Computed values

B2AlP2As [P3m1] was studied in PBEsol, where its mean density of states in a window of roughly ±0.2 eV centred on E_F equals 0.229 states/eV per atom, its G_Hill equals 49.75 GPa, its VRH-averaged elastic modulus E equals 129.3 GPa, its C11 equals 175.0 GPa, its C12 equals 20.41 GPa and its C13 equals 98.50 GPa. Within PBEsol, CaPaPt2P2 [P-3m1] is found to have a magnetic moment of 0.00 Bohr magnetons per atom. B2 cobalt monoaluminide (+2% uniaxial strain along [001], other dimensions held) was studied in optB88-vdW, where its mean density of states in a window of roughly ±0.2 eV centred on E_F equals 0.436 states/eV per atom, its strain energy per atom equals 4.128 meV/atom and its uniaxial stress σ (positive in tension) equals 5.314 GPa. HfRhSn [P-62m] was studied in r2SCAN, where its bulk modulus B equals 162 GPa. Within a relaxation time of 10 fs in r2SCAN with spin-orbit coupling, rhombohedral antimony tritelluride [R-3m] (temperature: 600, doping: 20) is found to have a maximum n-type power factor at 600 K (τ = 10 fs) of 55.9 μW/(cm K²) and a maximum p-type power factor at 600 K (τ = 10 fs) of 51.4 μW/(cm K²). SnNOF5 [Cc] was studied in HSE06, where its calculated bandgap energy equals 5.08 eV. Within r2SCAN, CsCrVF6 [Imma] is found to have a magnetic moment of 0.67 Bohr magnetons per atom. monoclinic Cu2SiS3 was studied in r2SCAN, where its effective mass of electrons equals 0.33 m_e. The (111) surface of Zr3Zn [Pm-3m] was studied in r2SCAN, where its specific surface energy equals 1.70 J m-2. Within LDA, magnesia [Fm-3m] (+2.25% shear strain between [001] and [110]) is found to have a calculated minimum direct band gap of 4.533 eV. Measurements on unstrained MgO (rock salt, Fm-3m) find a band gap of 7.7 eV. Within LDA, a nanosheet of Ge2P2Te [P-3m1] (3 layers) (remark: doubtful) is found to have a cleavage energy E_cl of 0.47 J m-2. Within r2SCAN, Tl3CuO2 [C2/c] is found to have a heat of formation of -0.59 eV/atom. Within PBE+D3(BJ), 2H-tin(IV) sulfide [P-3m1] (-0.75% biaxial strain in the (0001) plane) is found to have a cell length a of 3.640 Å, a ⟨d_NN⟩ of 2.575 Å, a minimum distance from Sn to its nearest neighbors of 2.575 Å and a first-shell Sn bond distance (max.) of 2.575 Å. Experimentally, unstrained SnS2 (CdI2 type, P-3m1) has a = 3.644 Å (single crystal). Within the Bethe-Salpeter equation (on r2SCAN's bands), RbLi3S2 [C2/m] (gap: G0W0) is found to have an exciton singlet–triplet splitting of 134.3 meV. CsCl-type YCu was studied in r2SCAN, where its calculated bandgap energy equals 0.00 eV. Experiment gives it a band gap of 0 eV (B2 (CsCl type), a metal, no gap). Within GW (G0W0 from r2SCAN), RbLaTe4 [P4/nbm] (start: r²SCAN) is found to have a calculated bandgap energy of 1.28 eV. Hg2WO2(TeO3)2 [C2/c] was studied in HSE06, where its static dielectric constant ε_0 equals 13.7. Within PBE+D3(BJ), Ti2N2ClBr [Pmm2] (remark: doubtful) is found to have a static dielectric constant ε_0 of 61.5. Within PBE, LiTmS2 [R-3m] is found to have a ρ_calc of 5.02 g cm⁻³ and a formation energy with respect to competing phases of -57 meV/atom. Cs3AgO [P63/mmc] was studied in r2SCAN, where its r2SCAN high-frequency relative permittivity equals 4.76. Within r2SCAN, gahnite (zinc aluminate) is found to have a static dielectric constant ε_0 of 8.6. In experiments on it, the static permittivity is 8.5 (spinel, ceramic, at microwave frequency). Within r2SCAN+rVV10, monoclinic GeP [C2/m] is found to have a calculated E_P at the smallest direct gap of 0.56 eV. LiSn [P4/mmm] was studied in r2SCAN, where its width of the photon-energy range with indefinite permittivity equals 0.77 eV, its chroma C* equals 18, its lightness index L* equals 93, its red–green coordinate a* equals -2, its b* equals 18 and its lowest principal plasma energy equals 7.06 eV. ErRu3C [Pm-3m] was studied in r2SCAN, where its cell volume per atom equals 13.9 Å^3/atom.